Simulation summary

| formula | space group | functional | result |
|---|---|---|---|
| CsHg2Br4 | P-1 | HSE06 hybrid DFT | calculated electronic band gap 3.01 eV |
| Tl2CN2 | P-1, triclinic | HSE06+D3 | mean atomic volume 19.8 Å³ per atom |